Computed values

| formula | symmetry | method | remark | volume of the unit cell [Å³] | number of atoms in the cell |
|---|---|---|---|---|---|
| CoAuP | P4/nmm | N12 | doubtful: it relaxed to a cell whose proportions differ from the given one's by over 8% | 79.57 | 6 |